Computed values

At the r2SCAN+D4 level, a neutral vacant Se site (next to 1 Hg and 3 Zn) in Hg₂Zn₅Se₂Te₅ (space group P1, No. 1) (28-atom cell, from the pure elements) (remark: doubtful: a label or description may not fit the structure that was computed) shows a formation enthalpy of 2.08 eV.